Calculated properties

## Ta-Ir-Rh-Zn compound TaIrRhZn (Imm2)
GGA-PBEsol results
unit cell volume: 115.8 Å³
number of atoms in the cell: 8
volume per atom: 14.48 Å³

## rokühnite (FeCl₂·2H₂O)
r²SCAN+rVV10 results
unit cell volume: 214.9 Å³
number of formula units Z: 2

## calcium molybdenum oxide (Ca₃Mo₂O₇) (Cc)
r²SCAN+U+rVV10 results
unit cell volume (Z = 4): 604.8 Å³
volume per atom: 12.60 Å³

## calcium indium sulfide (Ca₂In₂S₅) (P3̄m1)
rev-vdW-DF2 results
unit cell volume (Z = 1): 226.0 Å³